DFT results

HfNF (R-3m, rhombohedral) was studied in DFT-HSE06, where its formation energy equals -2.64 eV per atom. Within r2SCAN+rVV10, Ag3Br4 (I41/amd, tetragonal) is found to have a unscreened plasma energy of free electrons of 1.94 eV, a least unscreened plasma energy over polarisations of 0.48 eV, a lowest plasmon of 14.11 eV, a sunlight absorbed by an opaque piece of 80 %, a daylight through a 10 nm film of 91 % and a width of hyperbolic range of 0.11 eV. BaTeSe3 (P21/c, monoclinic) was studied in r2SCAN+rVV10, where its states at the Fermi level equals 0.17 per eV per atom. TlC6OF5 (P-1, triclinic) was studied in DFT-HSE06, where its theoretical least direct gap equals 3.76 eV, its theoretical band gap with spin-orbit coupling equals 3.54 eV and its theoretical least direct gap with spin-orbit coupling equals 3.68 eV.